When tetragonal SrTiO3 (space group I4/mcm, #140) is calculated with r2SCAN meta-GGA, the volume of the unit cell is 238.3 Å³, the number of formula units Z is 4 and the volume per atom is 11.92 Å³.